DFT results

1. NdCrOSe2 (space group C2/m), at 300 K: r2SCAN cubic-to-harmonic force ratio in percent at classical thermal displacements 16, 4ph percentage of the scattering rate of heat-carrying modes 6, tunnelling contribution as a percentage of thermal conductivity 2
2. Cd4TeSe2S (space group I-42m), at 300 K: r2SCAN+rVV10 cubic-to-harmonic force ratio in percent at classical thermal displacements 24, 4ph percentage of the scattering rate of heat-carrying modes 29, tunnelling contribution as a percentage of thermal conductivity 3